DFT results

At the GGA-PBE level, Co$_{2}$Ir$_{2}$Ru (I4/mmm) shows a cell volume (Z = 2) of 130.3 Å³.
At the r2SCAN+U level, V$_{3}$Na$_{2}$O$_{7}$ (P$\bar{3}$) shows a cell volume of 974.9 Å³ and a number of atoms in the cell of 72.
According to r2SCAN0, NaMgF$_{3}$ (sodium magnesium trifluoride) (R$\bar{3}$c) has a cell volume (hexagonal axes) of 332.7 Å³, a number of formula units Z of 6 and a volume per atom of 11.09 Å³.
At the r2SCAN+rVV10 level, ordered SnS$_{0.5}$Te$_{1.5}$ (P$\bar{3}$m1) shows a cell volume of 355.0 Å³ and a number of atoms in the cell of 12.
According to SevenNet-l3i5 (machine-learned potential), AlIn$_{2}$ (I4/mcm) (remark: doubtful: it relaxed to a cell whose proportions differ from the given one's by over 8%) has a cell volume of 288.4 Å³ and a number of atoms in the cell of 12.
At the r²SCAN level, ZnRb$_{2}$S$_{2}$ (Ibam) shows a cell volume of 577.6 Å³ and a number of atoms in the cell of 20.
According to r2SCAN+U, Mo$_{5}$RbO$_{8}$ (C2/m) has a cell volume (Z = 2) of 382.5 Å³.
At the vdW-DF2 level, Pb2MoWO8 (I-4) shows a cell volume (24 atoms) of 397.0 Å³ and a volume per atom of 16.54 Å³.
According to MACE-MPA-0 (machine-learned potential), CdMnO3 (I4/mcm) (remark: not the ground state) has a cell volume of 218.0 Å³ and a number of atoms in the cell of 20.
According to HSE, In$_{3}$AuP$_{2}$Te$_{2}$ (P$\bar{4}$m2) has a cell volume (Z = 1) of 233.7 Å³.
At the PET-OMat-S (machine-learned potential) level, Ga$_{2}$Mn$_{5}$Ge (I$\bar{4}$m2) (remark: not the ground state) shows a cell volume of 202.4 Å³ and a number of formula units Z of 2.
At the r²SCAN level, GaVFe$_{2}$ (P4/mmm) shows a cell volume (Z = 1) of 48.92 Å³.
At the r2SCAN+rVV10 level, AuHf$_{2}$ (I4/mmm) shows a cell volume of 120.3 Å³ and a number of atoms in the cell of 6.
According to r²SCAN, Al$_{2}$Au$_{4}$Cu$_{3}$ (C2/m) has a cell volume (Z = 2) of 265.9 Å³.
According to revPBE+D3, triclinic zinc molybdenum oxide (remark: D3 may have made this false) has a cell volume of 520.2 Å³ and a number of formula units Z of 6.
At the r²SCAN level, Al$_{4}$Ga$_{3}$Ba (P4/mmm) shows a cell volume of 168.1 Å³ and a number of atoms in the cell of 8.